Simulation summary

Crystal  Symmetry  Functional  Result
Ti2MnCoIr2Ga2  P-4m2  DFT (r2SCAN)  shear modulus of elasticity 71.4 GPa; Young's modulus of elasticity 189 GPa; Poisson ratio 0.33; density 10.9 g/cc; bulk modulus B 182 GPa; Ranganathan–Ostoja-Starzewski anisotropy index 2.9
ZnBeSeS  R3m  r²SCAN+rVV10  shear modulus of elasticity 44 GPa; Young's modulus of elasticity 111 GPa